Calculated properties

formula, symmetry, case, theory, remark, result
Fe₆Si, R3̄m, -, r2SCAN meta-GGA, -, log moment slope with log volume 0.81; hydrostatic bulk modulus 168 GPa
Zn₂MoO₄(SeO₃), P2₁, mobile holes (h⁺), r2SCAN+SOC, "The holes are so heavy that they may hop rather than move in bands, which the calculation assumes", Seebeck coefficient at 600 K (doping 1e+18 per cm³) 790 μV/K; Seebeck coefficient at 600 K (doping 1e+19 per cm³) 592 μV/K; Seebeck coefficient at 600 K (doping 1e+20 per cm³) 394 μV/K; Seebeck coefficient at 600 K (doping 1e+21 per cm³) 197 μV/K
VF4, P21/c, -, r2SCAN+U+rVV10, -, electron mass (at 27° from the normal to the bc plane) 15 m_e; electron mass (at 27° from c) 16 m_e; electron mass (along b) 28 m_e
La₅IrS₄, I4/mmm, -, r2SCAN+rVV10, -, states at Fermi level with spin-orbit coupling 0.64 per eV per atom; cohesive energy with spin-orbit coupling 6.08 eV/atom
La₂MoO₆, I4₁/acd, "point defect Cl(O), Wyckoff 16e, fractional coordinates (0.24, 0, 0.25), defect formation energy minimized over allowed chemical potentials", r2SCAN with HSE06 band edges, further charges may be stable, formation energy with Fermi level at valence band top (charge +1) -0.80 eV
SrPd3Be2, P6/mmm, -, r2SCAN meta-GGA, -, field gradient Vzz (Sr) 9.12 ×10²¹ V/m²; field gradient's asymmetry (Sr) 0.00; quadrupole coupling size (Sr) 67.3 MHz; highest NQR line (Sr) 11.2 MHz; field gradient Vzz (Pd) -12.4 ×10²¹ V/m²; field gradient's asymmetry (Pd) 0.18
Sr₂Pd₄AgBi₃, P4̄m2, -, r2SCAN+rVV10, -, states at the Fermi level 0.44 per eV per atom
Cu₂HgTiTe₄, P4̄2m, -, HSE06 hybrid DFT, -, calculated least direct gap 1.54 eV
Sr₇W₄O₁₉, C2/m, mobile holes (h⁺), HSE06+SOC, "The holes are so heavy that they may hop rather than move in bands, which the calculation assumes", Seebeck coefficient at 300 K (doping 1e+18 per cm³) 771 μV/K; Seebeck coefficient at 300 K (doping 1e+19 per cm³) 572 μV/K; Seebeck coefficient at 300 K (doping 1e+20 per cm³) 375 μV/K; Seebeck coefficient at 300 K (doping 1e+21 per cm³) 183 μV/K
I-42d AgInTe2(110) on Im-3 CoSb3(110), -, -, r2SCAN+rVV10 with HSE06 band edges, -, valence offset (film less substrate) -0.429 eV; conduction offset (film less substrate) -0.426 eV
La₈Ag, I4/mmm, -, r2SCAN meta-GGA, -, "electrons per atom (filled shells, La 5d) 2.3; band centre from the Fermi level (filled shells, La 5d) -0.95 eV; electrons per atom (filled shells, La 4f) 0.1; band centre from the Fermi level (filled shells, La 4f) -0.64 eV; electrons per atom (filled shells, Ag 4d) 9.8; band centre from the Fermi level (filled shells, Ag 4d) -4.59 eV"
BaFe₂S₃, Pm, -, r2SCAN shifted to the HSE06 gap, -, refractive index at long wavelengths 2.64; electronic permittivity 6.97; refractive index at 589 nm 3.47; birefringence at long wavelengths 0.400; birefringence at 589 nm 1.066; onset of direct absorption at 1 per μm 2.15 eV
Y3RuAl3Sn2, P-62m, "neutral Sn vacancy, Sn-rich", r2SCAN meta-GGA, -, unrelaxed formation energy 2.54 eV; change of net moment 0.0 μB
Cu₂Ni₃Sn₂, C2/m, at 6 gigapascals, TM, -, density of states within about 0.2 eV of the Fermi level 0.573 states/eV per atom
Sc2RhTe6, P-31m, (0001) surface, rev-vdW-DF2, -, work function 5.34 eV
Rh3Cu, P-6m2, "(11-20) surface, 5.3 Å film", DFT (PBEsol), -, work function 4.78 eV